Calculated properties

## Ti3Co20B6 (Fm-3m)
r2SCAN results
constant-volume heat capacity at 50 K: 64 J/(mol K)
constant-volume heat capacity at 100 K: 273 J/(mol K)
constant-volume heat capacity at 200 K: 510 J/(mol K)
constant-volume heat capacity at 298 K: 606 J/(mol K)
constant-volume heat capacity at 600 K: 690 J/(mol K)
constant-volume heat capacity at 1000 K: 710 J/(mol K)